{"formula": "Br6 Cs2 Nb1 V1", "sg": "P-3m1", "case": "element: Nb", "xc": "r2SCAN+U+rVV10", "field gradient Vzz at Nb [10²¹ V/m²]": -0.04, "asymmetry η of the gradient at Nb": 0.34, "quadrupole coupling of ⁹³Nb [MHz]": 0.31, "frequency of ⁹³Nb's highest NQR line [MHz]": 0.05}